Calculated properties

We ran HSE06 on RaSrBiSbO6 (space group F-43m) and found that its volume of the conventional unit cell is 626.2 Å³ and its number of formula units Z is 4.
We ran PBEsol on Ba2YMn3O7 (space group Pmmm, orthorhombic) and found that its unit cell volume is 169.4 Å³ and its number of formula units Z is 1.
When SrIrNiSb$_2$ (space group No. 129) is calculated with SevenNet-l3i5 (machine-learned potential), the volume of the conventional unit cell (10 atoms) is 222.8 Å³.
When Be(OH)2 (space group P212121) is calculated with r2SCAN, the cell volume is 145.4 Å³ and the number of atoms in the cell is 20.
When Th$_4$NiBC$_2$ (space group No. 38) is calculated with r2SCAN, the unit cell volume (16 atoms) is 314.6 Å³.
We ran PBE on Cr$_2$Mo$_2$FeCoB$_4$ (space group No. 10) and found that its volume of the conventional unit cell is 96.33 Å³ and its number of formula units Z is 1.
When LaIr2B2C (space group I4/mmm) is calculated with PET-MAD-S 1.6 (machine-learned potential), the unit cell volume (Z = 2) is 157.6 Å³.
When TiO2 (space group P3121) is calculated with LDA, the unit cell volume is 171.8 Å³ and the number of atoms in the cell is 9.
When Zn (space group No. 191) is calculated with SCAN, the conventional cell volume is 43.41 Å³ and the number of atoms in the cell is 3.
We ran r2SCAN on fluorite-type LuH2 (space group Fm-3m) and found that its cell volume V (Z = 4) is 125.3 Å³.
When Cu$_2$HgBeO$_5$ (space group No. 115) is calculated with r²SCAN+rVV10, the unit-cell volume is 811.4 Å³ and the number of atoms in the cell is 72.
When stibnite Sb$_2$S$_3$ (space group No. 62) is calculated with PBEsol, the cell volume V is 472.4 Å³ and the number of formula units Z is 4.